[r²SCAN] Nb2B2C (space group P-3m1): superconducting gap variation over the Fermi surface (r2SCAN) = 41 %, ξ_0 (clean limit, r2SCAN) = 74 nm, intrinsic London penetration depth calculated with r²SCAN = 51 nm, electron–phonon coupling constant times mean square phonon energy in r2SCAN = 1234 meV², Allen-Dynes logarithmic average frequency ω_ln calculated with the r2SCAN functional = 31.8 meV, thermodynamic critical field μ₀H_c(T = 0 K) = 68 mT
[r²SCAN] hexagonal Zr2SnN (space group P63/mmc, #194): superconducting gap variation over the Fermi surface (r2SCAN) = 41 %, ξ_0 (clean limit, r2SCAN) = 278 nm, intrinsic London penetration depth calculated with r²SCAN = 45 nm, electron–phonon coupling constant times mean square phonon energy in r2SCAN = 509 meV², logarithmic average phonon frequency ω_log = 22.6 meV